YRuGa2 (space group Pnma, no. 62) / r2SCAN / highest zone-centre line's slope with pressure: 3.85 cm⁻¹ per GPa / highest zone-centre line's Grüneisen parameter: 1.65 / highest Raman-active line's slope with pressure: 3.85 cm⁻¹ per GPa / least Grüneisen parameter of a zone-centre line above 50 cm⁻¹: -1.76 / bulk modulus under hydrostatic pressure: 117 GPa / highest vibration at Γ, without the longitudinal shift: 273 cm⁻¹